Computed values

We ran r2SCAN+rVV10 on AgCuI2 in P-4m2 and found that its crystal density is 5.80 g/cc, its energy above the convex hull of competing phases is 26 meV/atom and its atomization energy per atom is 2.75 eV per atom.

When Al2RhSr in Cmcm, orthorhombic is calculated with PBE, the crystal density is 4.58 g/cc, the atomization energy per atom is 4.17 eV per atom and the DOS at EF is 0.55 per eV per atom.

We ran r2SCAN+rVV10 on BiTeO3F in P21, monoclinic and found that its crystal density is 7.34 g/cc, its energy above the convex hull of competing phases is 33 meV/atom and its atomization energy per atom is 3.96 eV per atom.

When paraelectric SbSI in Pnma is calculated with rev-vdW-DF2, the crystal density is 5.20 g/cc and the energy above the convex hull of competing phases is -33 meV/atom. In experiments on SbSI (Pnma), the density is 5.33 g/cm³ (308 K, X-ray).